Calculated properties

[r2SCAN] CrAl [Pm-3m]: volume of the conventional unit cell = 29.08 Å³, number of formula units Z = 1, volume per atom = 14.54 Å³
[rev-vdW-DF2] CdI2-type iron(II) chloride: volume of the unit cell (3 atoms) = 60.76 Å³
[PET-OMat-S (machine-learned potential)] orthorhombic tungsten diphosphide: unit cell volume (12 atoms) = 178.7 Å³
[LDA] NiCu5 [C2/m]: unit cell volume = 130.6 Å³, number of atoms in the cell = 12, volume per atom = 10.88 Å³
[PBE+U] Y2Ni2O5 [Pbam]: unit cell volume = 207.5 Å³, number of atoms in the cell = 18
[PBEsol] antiperovskite Sc3InN [Pm-3m]: cell volume (Z = 1) = 86.33 Å³
[SCAN] PtSe [P4_2/mmc]: volume of the unit cell = 84.09 Å³, number of formula units Z = 2, volume per atom = 21.02 Å³
[r2SCAN] CdFeF5 [C2/c]: cell volume = 395.1 Å³, number of atoms in the cell = 28
[r2SCAN] HfRhIrZn [F-43m]: volume of the unit cell = 244.3 Å³, number of atoms in the cell = 16
[r2SCAN] Sc15RuGe32 [Cm]: unit cell volume = 1744 Å³, number of atoms in the cell = 96
[PBE] Ca3Bi [P6_3/mmc]: volume of the unit cell = 269.7 Å³, number of atoms in the cell = 8
[MACE-MPA-0 (machine-learned potential)] Zr4AuCu [I422]: volume of the conventional unit cell (12 atoms) = 246.2 Å³, volume per atom = 20.51 Å³
[r2SCAN] Sc4GeSe3 [P2/c]: unit cell volume = 331.5 Å³, number of formula units Z = 2, volume per atom = 20.72 Å³
[PBE] quadruple perovskite SrCu3Ru4O12: cell volume V (Z = 2) = 421.5 Å³, volume per atom = 10.54 Å³
[EAM (force field)] Fe3Pd3Pt2Ni2 [Pm]: volume of the conventional unit cell = 128.2 Å³, number of formula units Z = 1
[r²SCAN+rVV10] PtP2H2 [P2_1/c]: volume of the unit cell = 135.6 Å³, number of formula units Z = 2